FeB-type titanium monoboride (TiB) was studied in r²SCAN, where its isobaric heat capacity at 300 K equals 36.2 J/(mol K), its specific heat (300 K) equals 0.617 J g⁻¹ K⁻¹ and its electronic contribution to the heat capacity equals 0.6 J/(mol K). Co2Pt3Cu (P4/mmm) was studied in PBEsol+DMFT, where its Sommerfeld coefficient equals 87.84 mJ/(mol K²). Within r²SCAN, Cr2Ir3Zn (P4/mmm) is found to have a ΔE_hull of 18 meV/atom, a cohesive energy E_c of 5.22 eV per atom, a density of states at the Fermi level of 0.74 per eV per atom, an unrenormalized Sommerfeld coefficient γ_0 of 10.38 mJ/(mol K²), a density of 15.2 g cm⁻³ and a ΔE_f with SOC of -0.244 eV per atom. Within r²SCAN, CaMn₂As₂ (calcium manganese arsenide) (No. 164) is found to have a molar heat capacity at constant volume at 50 K of 33.0 J/(mol K), a molar heat capacity at constant volume at 100 K of 80.0 J/(mol K), a molar heat capacity at constant volume at 200 K of 110.5 J/(mol K), a molar heat capacity at constant volume at 298 K of 118.0 J/(mol K), a molar heat capacity at constant volume at 600 K of 123.0 J/(mol K) and a molar heat capacity at constant volume at 1000 K of 124.0 J/(mol K). Within PBEsol+DMFT, Sr2Ni2CP2 (C2/m) is found to have a Sommerfeld coefficient of 8.512 mJ/(mol K²). CoNiPd2As2 (Ibam) was studied in r²SCAN, where its ΔE_hull equals 20 meV/atom, its cohesive energy E_c equals 4.18 eV per atom, its density of states at the Fermi level equals 0.41 per eV per atom, its unrenormalized Sommerfeld coefficient γ_0 equals 5.76 mJ/(mol K²) and its density equals 9.57 g cm⁻³. Within r²SCAN, ordered Zr₀.₇₅Ti₀.₂₅N (No. 221) is found to have a ΔE_hull of 63 meV/atom, a cohesive energy E_c of 7.00 eV per atom, a density of states at the Fermi level of 0.37 per eV per atom, an unrenormalized Sommerfeld coefficient γ_0 of 1.76 mJ/(mol K²) and a density of 6.80 g cm⁻³. Within r²SCAN, PdZn₈ intermetallic (No. 139) is found to have a ΔE_hull of 45 meV/atom, a cohesive energy E_c of 1.91 eV per atom, a density of states at the Fermi level of 0.19 per eV per atom, an unrenormalized Sommerfeld coefficient γ_0 of 4.14 mJ/(mol K²) and a density of 8.36 g cm⁻³. ScIr₇ intermetallic (No. 225) was studied in r²SCAN, where its ΔE_hull equals 0.0 meV/atom, its cohesive energy E_c equals 7.13 eV per atom, its density of states at the Fermi level equals 0.62 per eV per atom, its unrenormalized Sommerfeld coefficient γ_0 equals 11.76 mJ/(mol K²), its density equals 19.86 g cm⁻³ and its ΔE_f with SOC equals -0.386 eV per atom. RuAl₃ intermetallic (No. 194) was studied in PBEsol+DMFT, where its Sommerfeld coefficient equals 2.444 mJ/(mol K²). Ti₃SbO₂ (No. 164) (pressure: 9 GPa) was studied in PBEsol+DMFT, where its Sommerfeld coefficient equals 17.352 mJ/(mol K²). Mo₃Sb (molybdenum antimonide) (No. 223) was studied in PBEsol+DMFT, where its Sommerfeld coefficient equals 6.252 mJ/(mol K²). Zr₄AlGe₇ (zirconium aluminum germanide) (No. 119) was studied in r²SCAN, where its ΔE_hull equals 0.0 meV/atom, its cohesive energy E_c equals 5.10 eV per atom, its density of states at the Fermi level equals 0.19 per eV per atom, its unrenormalized Sommerfeld coefficient γ_0 equals 5.4 mJ/(mol K²) and its density equals 6.87 g cm⁻³. Within r2SCAN+rVV10, AgNb₃VS₈ (silver niobium vanadium sulfide) (No. 160) is found to have a ΔE_hull of 46 meV/atom, a cohesive energy E_c of 5.17 eV per atom, a density of states at the Fermi level of 0.36 per eV per atom, an unrenormalized Sommerfeld coefficient γ_0 of 11.2 mJ/(mol K²) and a density of 4.77 g cm⁻³. Within r2SCAN, quasi-harmonic to first order, at constant pressure, with the electrons' part, if any, InVO₄ (indium vanadate) (No. 63) is found to have a C_p(300 K) from r2SCAN of 110.4 J/(mol K). Within r²SCAN, SrCaAuSi₃ (strontium calcium gold silicide) (No. 69) is found to have a ΔE_hull of 7 meV/atom, a cohesive energy E_c of 4.23 eV per atom, a density of states at the Fermi level of 0.12 per eV per atom, an unrenormalized Sommerfeld coefficient γ_0 of 1.68 mJ/(mol K²), a density of 5.04 g cm⁻³ and a ΔE_f with SOC of -0.696 eV per atom. ScGaAl₂O₆ (scandium gallium aluminum oxide) (No. 15) was studied in r²SCAN, where its 50 K vibrational entropy equals 4 J/(mol K), its 100 K vibrational entropy equals 25 J/(mol K), its 200 K vibrational entropy equals 86 J/(mol K), its 298 K vibrational entropy equals 145 J/(mol K), its 600 K vibrational entropy equals 287 J/(mol K) and its 1000 K vibrational entropy equals 406 J/(mol K). Within PBEsol+DMFT, TiAgGa2 (P4/mmm) (on the lattice of ZrAgGa2) is found to have a Sommerfeld coefficient of 5.628 mJ/(mol K²). Within r²SCAN, Y2Al3 (Fdd2) is found to have a ΔE_hull of 44 meV/atom, a cohesive energy E_c of 4.30 eV per atom, a density of states at the Fermi level of 0.72 per eV per atom, an unrenormalized Sommerfeld coefficient γ_0 of 8.50 mJ/(mol K²) and a density of 3.81 g cm⁻³. Co13Ga9 (C2/m) was studied in r²SCAN, where its ΔE_hull equals 46 meV/atom, its cohesive energy E_c equals 4.06 eV per atom, its density of states at the Fermi level equals 0.58 per eV per atom, its unrenormalized Sommerfeld coefficient γ_0 equals 30.1 mJ/(mol K²) and its density equals 8.63 g cm⁻³. ScW₄Mo₅ intermetallic (No. 123) was studied in r²SCAN, where its ΔE_hull equals 42 meV/atom, its cohesive energy E_c equals 6.37 eV per atom, its density of states at the Fermi level equals 0.51 per eV per atom, its unrenormalized Sommerfeld coefficient γ_0 equals 12.1 mJ/(mol K²), its density equals 12.91 g cm⁻³ and its ΔE_f with SOC equals 0.045 eV per atom. Within r²SCAN, SrLaPd₂P₂ (strontium lanthanum palladium phosphide) (No. 194) is found to have a ΔE_hull of 9 meV/atom, a cohesive energy E_c of 4.74 eV per atom, a density of states at the Fermi level of 0.22 per eV per atom, an unrenormalized Sommerfeld coefficient γ_0 of 3.12 mJ/(mol K²) and a density of 6.42 g cm⁻³. Within r²SCAN, BaZnF5 (Immm) is found to have a ΔE_hull of 113 meV/atom, a cohesive energy E_c of 3.97 eV per atom, a density of states at the Fermi level of 0.32 per eV per atom, an unrenormalized Sommerfeld coefficient γ_0 of 5.32 mJ/(mol K²) and a density of 3.95 g cm⁻³. Fe₃Rh₄Al intermetallic (No. 47) was studied in r²SCAN, where its ΔE_hull equals 14 meV/atom, its cohesive energy E_c equals 5.38 eV per atom, its density of states at the Fermi level equals 0.61 per eV per atom, its unrenormalized Sommerfeld coefficient γ_0 equals 11.52 mJ/(mol K²) and its density equals 9.43 g cm⁻³.